DFT results

With DFT (r2SCAN), we obtain for Hf2TiCu (space group P4/mmm) a Hf-site Vzz of -2.08 ×10²¹ V/m², a hafnium electric field gradient (EFG) asymmetry parameter of 0.00, a magnitude of the Hf quadrupole coupling constant of 170 MHz, a highest nuclear quadrupole resonance frequency of hafnium of 36.3 MHz, a Ti-site Vzz of -0.62 ×10²¹ V/m² and a titanium electric field gradient (EFG) asymmetry parameter of 0.00. Calculations on ScTlFr2F6 (space group Fm-3m) with DFT (r2SCAN) yield an elastic tensor component C11 of 69.1 GPa, an elastic tensor component C12 of 22.5 GPa and an elastic tensor component C44 of 11.0 GPa. With DFT-PBEsol, we obtain for CdPb4TeSe4 (space group I4/m) a formation enthalpy of -0.5 eV per atom. Calculations on RhNi2Zr5 (space group I4/mcm) with DFT (r2SCAN) yield a ħω_p (intraband, unscreened) of 2.02 eV, a lowest principal unscreened plasma frequency of 1.83 eV, a lowest plasmon energy of 16.41 eV, a plasmonic figure of merit −ε′/ε″ at 633 nm of 0.14, a solar absorptance at zero transmittance of 38 % and a daylight transmittance of a 10 nm film of 22 %. With DFT (r2SCAN), we obtain for TbCoSi (space group P4/nmm) a product of resistivity and electron mean free path along the least favourable axis of 51.4 ×10⁻¹⁶ Ω m². With DFT (r2SCAN), we obtain for VHfMg2N4 (space group I-4m2) a calculated band gap of 0.3 eV. With DFT (r2SCAN), we obtain for SnAgBa2 (space group Fm-3m) a λ_dip (reflectance) of 640 nm and a minimum reflectance of the dip of 41 %. With DFT (r2SCAN), we obtain for WHfMgN4 (space group P4122) a formation enthalpy of -1.1 eV per atom. With DFT (r2SCAN), we obtain for a substitutional Bi impurity at the Ge site in ZrBaGeO5 (space group C2/c) (site fraction 1/4) a calculated largest spacing between adjacent energy levels near the Fermi level of 2.518 eV and a calculated energy separation between the highest filled and lowest empty states of 0.533 eV. With r2SCAN+rVV10, we obtain for cubic SrF2(111) on top of monoclinic Y2Si2O7(110) a W_sep of 1.02 J/m^2, a shortest interatomic distance across the interface of 2.22 angstrom and an interface dipole Δ of -0.570 eV. With r2SCAN with HSE06 band edges, we obtain for Al on Mg's site in MgGa2SiN4 (space group I-42m) (in the growth that favours it most) a formation energy (EF = Eg/2) of -0.54 eV. With evGW0@r2SCAN, we obtain for WS2 (space group P63/mmc) (lattice fixed to that of WSe2) a calculated minimum vertical band gap of 1.939 eV. As measured, unstrained WS2 (P63/mmc) has a smallest direct gap of 2.0 eV (300 K, A exciton transition energy, exciton binding not added).